Simulation summary

Crystal  Symmetry  Method  Result
CoAlSi  P4/nmm, tetragonal  r²SCAN  conventional cell volume 78.33 Å³; number of formula units Z 2
Rb3Ag3Bi2  P-6m2, hexagonal  GGA-PBEsol  conventional cell volume (Z = 1) 274.0 Å³
C12H10CrO3S  P2_1, monoclinic  r2SCAN+rVV10  conventional cell volume 564.8 Å³; number of atoms in the cell 54
BaGe2O5 (barium digermanate)  Cmce, orthorhombic  HSE  conventional cell volume (64 atoms) 787.8 Å³